First-principles data

Q: What does r2SCAN with HSE06 band edges give for the P vacancy in ordered Ga₀.₅Al₀.₅P (R3m, #160) (Wyck. 3a, frac. coords. 0 0 0.62) (remark: further charges may be stable)?
A: The emission bandwidth at room temperature for hole capture by a center of charge 0 is 0.36 eV.

Q: What does r2SCAN shifted to the HSE06 gap give for Rb2PbTe3O12 (R-3m)?
A: The ordinary refractive index at 589 nm is 1.95 and the n (E ∥ c, λ = 589 nm) is 1.94.

Task: estimate the r2SCAN meta-GGA result for ordered Ta₀.₈Nb₀.₂W (P4/mmm, #123).
Answer: C11 373 GPa, C12 198 GPa, C13 193 GPa, C33 367 GPa, C44 62.2 GPa and C66 62.4 GPa

Task: estimate the r2SCAN meta-GGA result for UO2(IO3)2 (P21/c).
Answer: elastic shear modulus 20.4 GPa, Young's modulus (Y) 49.0 GPa, Poisson's ratio 0.20, mass per unit volume 5.75 g cm⁻³, bulk modulus 24.5 GPa and A_U 4.9
Experimentally, UO2(IO3)2 (phase not stated) has a density of 5.2 g/cm³ (288 to 298 K).